optB88-vdW predicts that Mo2InC (space group R3m) has a density of states within about 0.2 eV of the Fermi level of 0.590 states/eV per atom and a mean Fermi velocity of 4.361 10⁵ m/s.

r2SCAN predicts that the (10-11) face of Au3In2 intermetallic (space group P-3m1) (terminated by Au over AuIn2) has a work function of 4.48 eV.

HSE06 gives Cs2UI2Br4 (space group I4/mmm) a calculated band gap of 2.99 eV.

r2SCAN+rVV10 predicts that a Fe(110) contact to MoSSe monolayer (Se side down) has a unrelaxed work of separation of 1.39 J/m², a spacing of 2.31 Å, a work function of the contact of 5.06 eV and a change of vacuum level on adding the sheet of 0.157 eV.